First-principles data

[r2SCAN] Ba2ZnTeO6 (space group R-3m): magnetic moment = 0.00 μB per formula unit
[r2SCAN] DyAl2 (space group Fd-3m) (remark: 4f moments left out): net moment per formula unit = 0.00 μB
[r2SCAN] Zr25Pd3Ge12 (space group P63/mcm): magnetic moment = 0.00 μB/formula unit
[r2SCAN] FeCo2Ni (space group Cmmm) (remark: another spin order may be lower): net moment = 7.13 μB/formula unit